First-principles data

- rhombohedral HfHTeCl (space group R3m, no. 160): r2SCAN+rVV10 shifted to the HSE06 gap theoretical absorption onset energy minus bandgap 0.27 eV, E_onset (direct absorption, α = 10/μm) 2.63 eV, direct optical absorption coefficient α at λ = 589 nm 0.00 per μm, photovoltaic efficiency limit of a 0.5 μm film from direct optical transitions 10.2 %
- Na2MnSc2S6 (space group C2/m): r2SCAN shifted to the HSE06 gap long-wavelength refractive index 2.75, high-frequency relative permittivity 7.54, index of refraction at 589 nm 3.10, long-wavelength Δn 0.441, refractive-index anisotropy at 589 nm 0.717, E_onset (direct absorption, α = 1/μm) 1.31 eV
- monoclinic C₆H₃FeN₂O₅ (space group C2/c, no. 15): r2SCAN+rVV10 volume 10 Å³ per atom
- (112)-oriented tetragonal TlBi₇O₈Cl₈ surface (space group P4mm, no. 99): r2SCAN+rVV10 surface energy σ 0.6 J/m2
- triclinic Sm₃Re₂O₉ (space group P1̄, no. 2): r²SCAN shear modulus μ 65.8 GPa, elastic modulus 172 GPa, Poisson ratio 0.31, density 8.86 g/cm3, bulk modulus of elasticity 149 GPa, universal anisotropy 0.29
- orthorhombic SrLa₅Au₆ (space group Cmmm, no. 65): r²SCAN interband imaginary permittivity ε″ at 0.5 eV 50, interband imaginary permittivity ε″ at 0.75 eV 30, interband imaginary permittivity ε″ at 1 eV 24, interband imaginary permittivity ε″ at 1.25 eV 16, interband imaginary permittivity ε″ at 1.5 eV 13, interband imaginary permittivity ε″ at 2 eV 15
- monoclinic K₂Cu₃RuF₁₂ (space group C2, no. 5): r²SCAN distance to the convex hull 39 meV per atom, cohesive energy (E_coh) 3.86 eV atom⁻¹, density 3.57 g/cm3
- monoclinic Cs₂SiSeS₂ (space group C2/m, no. 12): HSE06 theoretical band gap 3.8 eV
- orthorhombic Ba₂InGaO₅ (space group Imma, no. 74): HSE06 min[E_CB2(k) − E_CB1(k)] for k near the CBM (HSE06, up to 5 eV) 1.87 eV
- monoclinic Pb₂YTaO₆ (space group C2/m, no. 12): r²SCAN d_NN(Ta–O) 1.98 angstrom, d_NN(Y–O) 2.25 angstrom, d_NN(Pb–O) 2.55 angstrom
- Pr2O2Te (space group I4/mmm), interstitial Pr: r2SCAN with HSE06 band edges number of unpaired spins in the +3 charge state (4f electrons not counted) 0.00, number of unpaired spins in the +2 charge state (4f electrons not counted) 1, number of unpaired spins in the +1 charge state (4f electrons not counted) 2, number of unpaired spins in the -1 charge state (4f electrons not counted) 2
- tetragonal Sc₅Ni₄Ga (space group P4/mmm, no. 123): r²SCAN (remark: metallic, and in good metals electrons carry most of the heat) electronic thermal conductivity κ_e at 300 K estimated using the Wiedemann-Franz law 44 W m⁻¹ K⁻¹, K/G 2.28, P-wave velocity V_P 5.65 km s⁻¹, S-wave velocity V_S 2.97 km s⁻¹, average sound velocity 3.33 km s⁻¹, θ_D 391 K, minimum lattice contribution to the thermal conductivity 1.0 W m⁻¹ K⁻¹
- tetragonal mercury indium selenide (HgIn₂Se₄) (space group P4̄2m, no. 111): r2SCAN+rVV10 density 6.19 g/cm3, decomposition energy ΔE_d (compound minus competing phases) -18 meV per atom, cohesive energy (E_coh) 2.98 eV atom⁻¹ [measured: HgIn2Se4 (defect chalcopyrite, I-4): density 6.3 g/cm³]
- orthorhombic LiH₂OCl (space group Pmma, no. 51): BEEF-vdW theoretical largest eigenvalue gap in the neighborhood of the Fermi level 5.672 eV, theoretical E_gap (HOMO-LUMO) 5.672 eV
- monoclinic BaNbV₂O₈ (space group C2/m, no. 12): r2SCAN+U magnetic moment per atom 0.1 Bohr magnetons per atom
- CuInHfSe2S (space group Cmcm): r2SCAN shifted to the HSE06 gap theoretical absorption onset energy minus bandgap 0.20 eV, E_onset (direct absorption, α = 10/μm) 2.40 eV, direct optical absorption coefficient α at λ = 589 nm 9.0 per μm, photovoltaic efficiency limit of a 0.5 μm film from direct optical transitions 28.7 %